[r2SCAN-L] Sc2Ni5RhB4 (Cmmm, No. 65) (remark: doubtful: the cell and its end members may not have kept one structure): enthalpy of mixing ΔH_mix from the P6/mmm end members ScRh3B2 and ScNi3B2 = -2.238 meV per atom